With r²SCAN+rVV10, we obtain for a-La2O3-Lu2O3-Al2O3-HfO2 (molar ratio 27.1:25.4:16.9:30.5) (remark: a learned potential made the glass) a vibrational entropy (300 K) of 2.67 k_B per atom and a ZPE of 62.8 meV per atom.
With DFT (r2SCAN), we obtain for LaCeHgO2 (I4mm) a distance to the convex hull of 0.0 meV per atom, an E_coh of 5.46 eV per atom, a DOS at EF of 0.47 per eV per atom, an unrenormalised electronic heat capacity coefficient of 5.50 mJ/(mol K²), a mass per unit volume of 7.80 g/cm3 and a spin-orbit-corrected formation energy per atom of -2.678 eV per atom.
With PBEsol+DMFT, we obtain for Nb4W2CoNi (R-3m) (+1% biaxial strain in the (0001) plane) an electronic specific heat coefficient of 30.936 mJ/(mol K²).
With DFT (r2SCAN), we obtain for Sr3Au8Ga3 (C2/m) a distance to the convex hull of 24 meV per atom, an E_coh of 3.57 eV per atom, a DOS at EF of 0.39 per eV per atom, an unrenormalised electronic heat capacity coefficient of 12.9 mJ/(mol K²), a mass per unit volume of 11.22 g/cm3 and a spin-orbit-corrected formation energy per atom of -0.626 eV per atom.